First-principles data

Q: What does PET-MAD-S 1.6 (machine-learned potential) give for Sn5CdTeSe5 in Cm?
A: The cell volume V is 675.4 Å³ and the number of atoms in the cell is 24.

Q: What does PBEsol give for Ga2Al3P2As3 in R3m?
A: The unit cell volume (hexagonal axes) is 653.9 Å³, the number of formula units Z is 3 and the volume per atom is 21.80 Å³.

Q: What does r2SCAN give for ordered Hf0.5Ti0.5PtW in Imm2?
A: The unit cell volume (12 atoms) is 206.2 Å³ and the volume per atom is 17.18 Å³.

Task: estimate the r2SCAN+rVV10 result for KNaAs2H4 in C2.
Answer: unit-cell volume 291.4 Å³, number of formula units Z 2 and volume per atom 18.21 Å³

Q: What does r2SCAN give for Hf3Co4Sn in P4/mmm?
A: The unit cell volume (Z = 1) is 124.7 Å³.

Q: What does PET-OMat-S (machine-learned potential) give for Sc4Bi2PSe in P4/mmm?
A: The volume of the unit cell (Z = 1) is 189.7 Å³ and the volume per atom is 23.71 Å³.

Q: What does PBE give for NbW2Mo in Pmmm?
A: The volume of the conventional unit cell is 65.80 Å³ and the number of formula units Z is 1.

Q: What does PBEsol give for CsLi2Sb in Pmmn?
A: The unit cell volume (8 atoms) is 245.7 Å³.

Q: What does PBEsol give for Au3Ag4Cu2In3 in P3m1?
A: The cell volume is 208.1 Å³, the number of atoms in the cell is 12 and the volume per atom is 17.34 Å³.

Q: What does PBEsol give for Cs2MnF4 in Fmmm?
A: The volume of the conventional unit cell is 542.8 Å³ and the number of formula units Z is 4.

Task: estimate the r2SCAN result for Hf6N5 in C2/m.
Answer: volume of the unit cell (22 atoms) 277.4 Å³

Q: What does r2SCAN+U give for MgFe2TiO6 in R3?
A: The volume of the unit cell (hexagonal axes, 30 atoms) is 306.9 Å³ and the volume per atom is 10.23 Å³.

Task: estimate the RPBE result for CoB in Pnma.
Answer: cell volume V 63.12 Å³ and number of atoms in the cell 8

Task: estimate the r2SCAN result for chalcopyrite CuInSe2.
Answer: cell volume 393.2 Å³, number of atoms in the cell 16 and volume per atom 24.58 Å³

Q: What does MACE-MPA-0 (machine-learned potential) give for TaRuO4 in I41md?
A: The cell volume V is 275.3 Å³ and the number of atoms in the cell is 24.

Task: estimate the PET-OMat-S (machine-learned potential) result for TiMo4Al in C2/m.
Answer: cell volume 188.7 Å³ and number of formula units Z 2

Q: What does r2SCAN+D3 give for L12 LaPd3 in Pm-3m?
A: The unit cell volume is 72.60 Å³ and the number of formula units Z is 1.

Q: What does EAM (force field) give for PtPb4 in Ccce (remark: doubtful: it relaxed to a cell whose proportions differ from the given one's by over 8%)?
A: The volume of the unit cell (Z = 4) is 584.2 Å³.

Q: What does r2SCAN give for NaAu in Fm-3m?
A: The cell volume V is 205.9 Å³ and the number of formula units Z is 4.

Q: What does BEEF-vdW give for HfZrCu in P4/mmm?
A: The conventional cell volume is 115.8 Å³ and the number of formula units Z is 2.

Task: estimate the r2SCAN result for FeIn2Te4 in Cm.
Answer: unit cell volume (Z = 6) 1450 Å³ and volume per atom 34.53 Å³

Q: What does r2SCAN+rVV10 give for zircon-type YAsO4?
A: The unit cell volume (Z = 4) is 312.0 Å³.

Task: estimate the PET-OMat-S (machine-learned potential) result for Mg3Mn4O7 in Immm.
Answer: unit cell volume 301.7 Å³, number of atoms in the cell 28 and volume per atom 10.78 Å³

Task: estimate the LDA result for TiCu2Pt in Fm-3m.
Answer: conventional cell volume (Z = 4) 206.3 Å³

Q: What does r2SCAN give for CsRbPdCl6 in F-43m?
A: The cell volume V (Z = 4) is 1037 Å³.

Task: estimate the PET-OMat-S+D3(BJ) (machine-learned potential) result for Rb3NaAu2Sb2 in Pm.
Answer: unit cell volume 268.2 Å³ and number of atoms in the cell 8

Task: estimate the HSE06 result for Pb4CdS3Se2 in I4mm.
Answer: unit cell volume 533.4 Å³ and number of atoms in the cell 20

Q: What does r2SCAN give for Fe2GeB2 in Cmmm?
A: The cell volume V (Z = 2) is 93.40 Å³ and the volume per atom is 9.340 Å³.

Task: estimate the r2SCAN result for Y2InH in P4/nmm.
Answer: volume of the unit cell 176.3 Å³ and number of atoms in the cell 8

Q: What does PBEsol give for Pb2ZnSnS4 in Pmm2?
A: The cell volume is 183.6 Å³, the number of formula units Z is 1 and the volume per atom is 22.95 Å³.

Q: What does r2SCAN give for Sc16ZrGe15O56 in R-3m?
A: The volume of the conventional unit cell (hexagonal axes) is 2695 Å³ and the number of atoms in the cell is 264.

Q: What does r2SCAN+rVV10 give for K7NaPb4Cl16 in Cm?
A: The cell volume is 1679 Å³, the number of formula units Z is 2 and the volume per atom is 29.99 Å³.